[r2SCAN+rVV10] Li2HfBr6 [P-31m, #162]: energy above the ground-state hull = 0.0 meV/atom, atomization energy per atom = 3.76 eV per atom, mass per unit volume = 4.69 g/cm3, formation enthalpy with spin-orbit coupling = -1.670 eV per atom
[r2SCAN] SrLaSi4 [I-4m2, #119] (remark: metallic, and in good metals electrons carry most of the heat): κel at 300 K from the Wiedemann–Franz relation = 26 W/m-K, ratio of bulk to shear moduli (K/G) = 1.47, speed of sound (longitudinal) = 5.65 km/s, shear sound velocity = 3.37 km/s, Debye velocity = 3.73 km/s, Debye temp. = 394 K, minimum lattice thermal conductivity κ_min = 0.87 W/m-K
[r2SCAN] Nd3BeCrS7 [P63, #173], at 300 K: lattice thermal conductivity = 2.6 W/m-K, isotopically pure lattice thermal conductivity = 2.6 W/m-K, lattice thermal conductivity of a polycrystal with 100 nm grains = 1.7 W/m-K, thermal diffusivity of the lattice = 1.5 mm²/s, isochoric heat capacity Cv = 1.72 MJ/(m³ K), mode-heat-capacity-weighted average anharmonic linewidth as a percentage of frequency = 1.5
[r2SCAN] ZrZn2Sn [P4/mmm]: imaginary part of the interband dielectric function at 3 eV = 20, imaginary part of the interband dielectric function at 5 eV = 12
[LDA] Ti4B2PSe [P-6m2, #187] (remark: doubtful: it includes the strain energy of another functional's geometry): formation energy per atom = -0.93 eV per atom
[r2SCAN] LaCo2Zn9 [I41/amd, #141]: number of electrons in occupied 5d states per La atom = 3.1, EF-referenced center of mass of the occupied La 5d partial DOS = -2.26 eV, number of electrons in occupied 4f states per La atom = 0.2, EF-referenced center of mass of the occupied La 4f partial DOS = -1.49 eV, number of electrons in occupied 3d states per Co atom = 8.0, EF-referenced center of mass of the occupied Co 3d partial DOS = -1.96 eV
[r2SCAN] Sr2LaNbO6 [P21/c, #14]: shear modulus G = 57.8 GPa, modulus of elasticity = 151 GPa, Poisson's ratio (μ) = 0.31, mass per unit volume = 5.55 g/cm3, inverse volume compressibility = 132 GPa, universal elastic anisotropy (AU) = 0.34
[r2SCAN+rVV10] C6H2CdN2O4 [P21/c]: effective mass mn* for electrons 2° away from the c axis = 3.9 m0, electron effective mass along [010] = 7.8 m0, mn* at 2° to the bc-plane normal = 18 m0
[r2SCAN+rVV10] ZrSnS3 [Pnma, #62], (100) surface plane, Sn termination above S (out of ZrS), S, Zr (out of ZrS) and S: surface relaxation Δz of the outer Sn atoms (relative to the slab center, outward positive) = -0.12 Å
[r2SCAN+SOC] Ag2In [Pnma, #62], (010) surface plane, 4.2 Å film: work function = 4.15 eV
[r2SCAN] WCoP2 [P63/mmc, #194]: imaginary part of the interband dielectric function at 0.5 eV = 2.7, imaginary part of the interband dielectric function at 0.75 eV = 8.4, imaginary part of the interband dielectric function at 1 eV = 21, imaginary part of the interband dielectric function at 1.25 eV = 21, imaginary part of the interband dielectric function at 1.5 eV = 21, imaginary part of the interband dielectric function at 2 eV = 20
[r2SCAN] FePt2Zn [P4/mmm, #123]: shear modulus G = 83.1 GPa, modulus of elasticity = 220 GPa, Poisson's ratio (μ) = 0.32, mass per unit volume = 15.1 g/cm3, inverse volume compressibility = 206 GPa, universal elastic anisotropy (AU) = 0.44